Computed values

According to r²SCAN+rVV10, monoclinic C15H14INO [P21] has a volume of the conventional unit cell of 626.6 Å³ and a number of formula units Z of 2.
According to MACE-MPA-0 (machine-learned potential), tetragonal Co2IrNi [P4/mmm] has a unit cell volume (4 atoms) of 47.98 Å³.
At the rigid-ion Morse (force field) level, monoclinic ordered Mg0.5Zn0.5SnO3 [Cm] shows a volume of the conventional unit cell of 239.9 Å³ and a number of atoms in the cell of 20.
At the r²SCAN+U level, layered lithium chromium oxide [R-3m] shows a cell volume (hexagonal axes, 12 atoms) of 104.8 Å³ and a volume per atom of 8.730 Å³.
According to PET-OMAD-S (machine-learned potential), hollandite-type RbRu4O8 has a unit cell volume of 310.2 Å³ and a number of formula units Z of 2.
At the r²SCAN+rVV10 level, rhombohedral CaNpCl6 [R-3] shows a unit cell volume (hexagonal axes) of 674.2 Å³ and a number of formula units Z of 3.
According to DFT-r2SCAN, CdPtAl5 [P4/mmm] has a cell volume (7 atoms) of 123.5 Å³.
According to r²SCAN+U, trigonal K3NpTi2O8 [P-3m1] has a cell volume of 233.0 Å³ and a number of atoms in the cell of 14.